[r²SCAN] orthorhombic Ba₃TaN₃ [Cmcm]: unit cell volume = 653.1 Å³, number of formula units Z = 4
[SevenNet-0 (machine-learned potential)] K3O4F [I4/mmm]: unit cell volume = 300.5 Å³, number of atoms in the cell = 16
[PBEsol] orthorhombic CuBiZrS₄ [Imma]: unit cell volume (Z = 4) = 603.7 Å³, volume per atom = 21.56 Å³
[PET-MAD-S 1.6 (machine-learned potential)] cubic Ca₃PF₃ [Pm-3m]: unit cell volume (Z = 1) = 147.0 Å³, volume per atom = 21.00 Å³